First-principles data

orthorhombic TiFe₃Co₂ (space group No. 65) by PET-OMat-S (machine-learned potential) -> cell volume 144.3 Å³, number of formula units Z 2, volume per atom 12.02 Å³
CuHg2S2I (space group Cmc21) by r²SCAN -> cell volume (24 atoms) 634.6 Å³
InNi2Al (space group P4/mmm) by r2SCAN+rVV10 -> cell volume 53.18 Å³, number of formula units Z 1, volume per atom 13.29 Å³
tetragonal LaPtGa₃ (space group No. 107) by GGA-PBEsol -> cell volume (10 atoms) 196.1 Å³
Mg2AuAlTe4 (space group I-42m) by vdW-DF-cx -> cell volume (Z = 2) 512.3 Å³
orthorhombic Na₂SbF₅ (space group No. 19) by r²SCAN -> cell volume (32 atoms) 486.1 Å³
wurtzite ZnSe (space group P63mc) by r2SCAN+rVV10 -> cell volume 89.84 Å³, number of atoms in the cell 4, volume per atom 22.46 Å³
hexagonal W₂ReC₃ (space group No. 190) by r²SCAN -> cell volume (12 atoms) 122.9 Å³
tetragonal double perovskite Sr2CdWO6 (space group I4/m) by r²SCAN -> cell volume (20 atoms) 272.7 Å³
Li2PdAg2 (space group R-3m) by r²SCAN -> cell volume (hexagonal axes, Z = 3) 231.0 Å³
tetragonal TaPtZn₂ (space group No. 99) by HSE12 -> cell volume (4 atoms) 60.76 Å³, volume per atom 15.19 Å³
tetragonal CaMgZn (space group No. 107) by GGA-PBEsol -> cell volume 140.4 Å³, number of formula units Z 2, volume per atom 23.40 Å³